Calculated properties

We ran r2SCAN meta-GGA on ZrV2O7 in Pa-3 and found that its r2SCAN electronic dielectric constant is 3.86. When NdLa2Rb3S6 in C2/m is calculated with r2SCAN+rVV10, the NN Nd–S separation is 2.87 Å, the NN La–S separation is 2.91 Å and the NN Rb–S separation is 3.34 Å.